crystal & symmetry & case & method & result \\
\hline
Sr$_{2}$PtI$_{2}$ & P$\bar{3}$m1 & light: sun, lifetime: 1, gap: HSE06, bands: semilocal & a photovoltaic cell's simulation (drift-diffusion, with HSE06's gap and AMSET on r2SCAN's bands) & solar cell efficiency 11.8 %; open-circuit voltage (V$_{OC}$) in sunlight 1.10 V; short-circuit current density J$_{sc}$ normalized to solar irradiance 130 mA/W; solar cell fill factor in sunlight 82 % \\
HoGaO3 & Pnma & - & a photovoltaic cell's simulation (drift-diffusion, with HSE06's gap and AMSET on r2SCAN's bands) & solar cell efficiency 0 % \\